At the r2SCAN meta-GGA level, O6 Si2 Ti1 (001) (C2, #5) shows a VBM depth below vacuum of 8.5 eV.
According to PBEsol + spin-orbit coupling, Bi4 Sc5 Se1 (I4/mmm, #139) has a Δ_SC of 0.020 meV, a relative spread of the superconducting gap of 490 %, a London length λ_L of 93 nm, a superconducting coherence length of 3200 nm, a Sommerfeld constant γ including the electron-phonon factor (1 + λ) of 11 mJ/(K² mol of formula units) and a sum of the spin-up and spin-down DOS at the Fermi energy of 0.34 per eV per atom.
At the r2SCAN+rVV10 level, ordered Cd0.5Zn0.5Se (P-4m2, #115) shows a B_0 of 60 GPa.
At the r2SCAN meta-GGA level, Ti2 W3 (R-3m, #166) (remark: metallic, and in good metals electrons carry most of the heat) shows an electronic thermal conductivity κ_e at 300 K estimated using the Wiedemann-Franz law of 26 W/m·K, a B/G of 2.81, a compressional wave velocity of 4.94 km s⁻¹, a transverse elastic wave velocity v_t of 2.43 km s⁻¹, a Debye sound velocity v_D of 2.72 km s⁻¹, a Debye temperature of 322 K and a κ_L,min of 0.86 W/m·K.
At the r2SCAN+rVV10 level, C9H21P (P-1) shows an energy above the convex hull of 45 meV per atom, an atomisation energy per atom of 4.11 eV per atom and a density of 1.08 g/cm^3.
At the r2SCAN+rVV10 level, Li4 Np1 Te8 Y3 (R-3m, #166) shows a Np magnetic moment of 3.80 μ_B.
According to r2SCAN meta-GGA, Sr3Au4In2Ga2 (P-3m1) has an electric field gradient (EFG) V_zz at gallium nuclei of 11.8 ×10²¹ V/m², an asymmetry parameter of the electric field gradient at Ga of 0.00, a magnitude of the Ga quadrupole coupling constant of 48.7 MHz and a highest NQR transition frequency for Ga of 24.3 MHz.
According to r2SCAN meta-GGA, F7 Pa1 Rb2 (C2/c, #15) has an electron DOS effective mass of 33 m₀, an electron effective density of states (Nc) at 300 K of 4.7e+21 per cm³, an energy distance from the lowest conduction band to the next of 0.00 eV, a m_h of 22 m₀, a valence-band density-of-states effective mass of 22 m₀ and an effective valence band density of states (300 K) of 2.6e+21 per cm³.
According to r2SCAN meta-GGA, Ba1 Ge2 O5 (Cmce, #64) has an energy above the convex hull of 29 meV per atom, an atomisation energy per atom of 5.24 eV per atom and a density of 6.13 g/cm^3.
According to r2SCAN meta-GGA, Ag2 Cu1 S4 Si1 (I-4, #82) (remark: metallic, and in good metals electrons carry most of the heat) has an electronic contribution to the thermal conductivity (WF law, PBEsol, 300 K) of 5.5 W/m·K, a B/G of 4.23, a compressional wave velocity of 4.57 km s⁻¹, a transverse elastic wave velocity v_t of 1.94 km s⁻¹, a Debye sound velocity v_D of 2.19 km s⁻¹, a Debye temperature of 240 K and a κ_L,min of 0.63 W/m·K.
At the HSE06 hybrid DFT level, PbLuCuSe2S (Pnma) shows a calculated energy gap of 1.9 eV.
According to r2SCAN meta-GGA, Bi3 Pd12 Pt1 (P4/mmm, #123) has a number of electrons in occupied 4d states per Pd atom of 9.3, a Pd 4d-band center vs. E_F (occupied states) of -2.66 eV, a number of electrons in occupied 5d states per Pt atom of 9.1, a Pt 5d-band center vs. E_F (occupied states) of -2.36 eV, a number of electrons in occupied 6s states per Bi atom of 1.7 and a Bi 6s-band center vs. E_F (occupied states) of -11.36 eV.
According to r2SCAN meta-GGA, Cu1 Ni9 Ta2 (P4/mmm, #123) has a saturation magnetisation μ_0M_s of 0.037 T and a spin polarisation at the Fermi level of -55 %.
According to HSE06 hybrid DFT, an oxygen vacancy in Bi2 Br1 O4 Tb1 (P4/mmm, #123) (remark: further charges may be stable; 4f levels left out) has a trap level E_t − E_v (+/2+) of 2.25 eV, a trap depth E_c − E_t (+/2+) of 0.03 eV, a trap level E_t − E_v (0/+) of 2.27 eV and a trap depth E_c − E_t (0/+) of 0.00 eV.
At the r2SCAN+rVV10 level, InSbTe4 (C2/m) shows a volume of 31 Å^3/atom.
At the GGA-PBEsol level, ordered NaAl0.5Ga0.5S2 (I-42m, #121) (keeping the Na2AlGaSe4 lattice) (remark: without LO-TO splitting) shows a highest-frequency Γ mode without LO–TO splitting of 420 cm-1.
At the r2SCAN+rVV10 level, Ag1 Ir1 Te4 (P2/m, #10) shows a stiffness coefficient c46 of -7.0 GPa.
At the r2SCAN+rVV10 level, Ag2 Bi1 Te3 (Cmcm, #63) shows a maximum ρλ over the transport axes of 23.1 ×10⁻¹⁶ Ω m².
According to r2SCAN meta-GGA, Ti5GaSb2 (I4/mcm) has a pressure coefficient dω/dp of the highest optical phonon of 3.9 cm-1/GPa, a −d ln ω_max/d ln V of 1.44, a minimum Grüneisen coefficient of vibrational modes with wavenumbers of at least 50 cm-1 of 1.0 and a B of 126 GPa.
According to r2SCAN meta-GGA, Cu3 Ir1 La2 (Fmmm, #69) has an enthalpy of formation of -0.3 eV per atom.
At the PBEsol+DMFT at 600 K with a fixed double counting level, C2 Mn1 Nb2 (P-3m1, #164) (double counting: fixed, bands: pbesol, kelvin: 600) shows a spectral weight on magnetic ions normalised to the total at the poorer edge of the DMFT energy gap, assigned 0 if there is no gap or a broad band sets it of 0.00 %.
According to PBEsol+DMFT at 600 K with a fixed double counting, Co15 La2 Ni2 (R-3m, #166) (double counting: fixed, bands: pbesol, kelvin: 600) has a spectral weight on magnetic ions normalised to the total at the poorer edge of the DMFT energy gap, assigned 0 if there is no gap or a broad band sets it of 0.00 % and a DMFT average long-lived local moment per Co atom of 0.78 μ_B.
At the HSE06 hybrid DFT level, O5 Se2 Ti2 Yb2 (C2/m, #12) shows a calculated energy gap of 0.9 eV.
At the r2SCAN meta-GGA level, alpha-BaCu2Se2 shows an energy above the convex hull of 1 meV per atom, an atomisation energy per atom of 4.03 eV per atom and a density of 6.47 g/cm^3.